Simulation summary

ZnGeAsP in I212121; r2SCAN meta-GGA; formation energy -0.25 eV per atom